Simulation summary

r2SCAN meta-GGA run on Ti3Ta2Sb (space group P4/mmm, no. 123) finished: magnetic moment per formula unit = 0.00 μB
OFR2 run on MnRu2Sb (space group Fm-3m) (remark: other calculations of this phase find no net moment) finished: net magnetic moment per f.u. = 4.04 μB
r2SCAN+rVV10 run on Ba2U(SH)S4 (space group Cmc21) finished: magnetic moment = 0.00 μB per formula unit
GGA-PBEsol run on Ni2Pd7Te (space group P-3) (remark: the magnetic order is undecided) finished: magnetic moment = 2.14 μB/formula unit
r2SCAN+rVV10 run on MnIn23As7TeSe24 (space group Cm) (remark: the magnetic order is undecided) finished: net moment per formula unit = 5.00 μB
r2SCAN meta-GGA run on thortveitite-type Mg2As2O7 (space group C2/m, no. 12) finished: total magnetic moment = 0.00 μB/formula unit
r2SCAN+rVV10 run on AgBi2SbO6 (space group Pbcn) finished: total spin moment = 0.00 μB/formula unit
HSE06 hybrid DFT run on rutile GeO2 (space group P42/mnm) finished: net magnetic moment = 0.00 μB/formula unit